We ran r2SCAN on Sc₄W₂Al₃C₃ (space group C2/c) and found that its computed bandgap energy is 0.00 eV.